DFT results

With r²SCAN+rVV10 and r²SCAN, we obtain for NbSeBr3 (No. 13) a conduction-band Fröhlich electron–phonon coupling constant of 1.56, an electron-polaron binding energy Eb of 32 meV, a polaron-renormalized electron effective mass of 1.9 m0, a valence-band Fröhlich constant of 1.65, a hole polaron stabilization energy of 34 meV and a hole polaron effective mass of 2.5 m0.
Calculations on BaAgScSeS2 (Cmcm) with r2SCAN yield a conduction-band Fröhlich electron–phonon coupling constant of 2.51, an electron-polaron binding energy Eb of 74 meV, a polaron-renormalized electron effective mass of 1.8 m0, a valence-band Fröhlich constant of 2.13, a hole polaron stabilization energy of 62 meV and a hole polaron effective mass of 1.1 m0.
Calculations on Sr3HfTi2O9 (P-3m1) with r2SCAN yield a conduction-band Fröhlich electron–phonon coupling constant of 2.42, an electron-polaron binding energy Eb of 197 meV, a polaron-renormalized electron effective mass of 1.3 m0, a valence-band Fröhlich constant of 3.54, a hole polaron stabilization energy of 293 meV and a hole polaron effective mass of 4.3 m0.
With r²SCAN+rVV10 and r²SCAN, we obtain for Ba3OSe2 (No. 15) a conduction-band Fröhlich electron–phonon coupling constant of 4.27, an electron-polaron binding energy Eb of 120 meV and a ⟨ħω_LO⟩ of 26 meV.
With r2SCAN, we obtain for CaAl2C2 (No. 164) a conduction-band Fröhlich electron–phonon coupling constant of 0.701, an electron-polaron binding energy Eb of 50 meV, a polaron-renormalized electron effective mass of 0.47 m0, a valence-band Fröhlich constant of 0.850, a hole polaron stabilization energy of 60 meV and a hole polaron effective mass of 0.94 m0.
Calculations on NaSr4B3N6 (No. 229) with r2SCAN yield a conduction-band Fröhlich electron–phonon coupling constant of 1.91, an electron-polaron binding energy Eb of 95 meV, a polaron-renormalized electron effective mass of 0.56 m0, a valence-band Fröhlich constant of 2.82, a hole polaron stabilization energy of 142 meV and a hole polaron effective mass of 1.6 m0.
Calculations on InGaN2 (No. 26) with r2SCAN yield a conduction-band Fröhlich electron–phonon coupling constant of 0.271, an electron-polaron binding energy Eb of 21 meV, a polaron-renormalized electron effective mass of 0.11 m0, a valence-band Fröhlich constant of 0.842, a hole polaron stabilization energy of 67 meV and a ⟨ħω_LO⟩ of 79 meV.
Calculations on Ca4HoO(BO3)3 (No. 8) with r2SCAN yield a conduction-band Fröhlich electron–phonon coupling constant of 2.89, an electron-polaron binding energy Eb of 185 meV, a polaron-renormalized electron effective mass of 1.2 m0, a valence-band Fröhlich constant of 6.74 and a ⟨ħω_LO⟩ of 61 meV.
Calculations on ScSnF7 (No. 4) with r2SCAN yield a conduction-band Fröhlich electron–phonon coupling constant of 5.01, an electron-polaron binding energy Eb of 304 meV, a polaron-renormalized electron effective mass of 4.3 m0, a valence-band Fröhlich constant of 17.2 and a ⟨ħω_LO⟩ of 56 meV.
With r2SCAN, we obtain for Ta2NiRuSn2 (I-42d) a conduction-band Fröhlich electron–phonon coupling constant of 0.239, an electron-polaron binding energy Eb of 7.9 meV, a polaron-renormalized electron effective mass of 0.71 m0, a valence-band Fröhlich constant of 0.214, a hole polaron stabilization energy of 7.1 meV and a hole polaron effective mass of 0.58 m0.
Calculations on Cs2S (No. 62) with r²SCAN+rVV10 and r²SCAN yield a conduction-band Fröhlich electron–phonon coupling constant of 2.28, an electron-polaron binding energy Eb of 53 meV, a polaron-renormalized electron effective mass of 0.52 m0 and a ⟨ħω_LO⟩ of 22 meV.
With r²SCAN+rVV10 and r²SCAN, we obtain for clausthalite (PbSe) a conduction-band Fröhlich electron–phonon coupling constant of 0.537, an electron-polaron binding energy Eb of 9.9 meV, a polaron-renormalized electron effective mass of 0.16 m0, a valence-band Fröhlich constant of 0.507, a hole polaron stabilization energy of 9.4 meV and a hole polaron effective mass of 0.14 m0.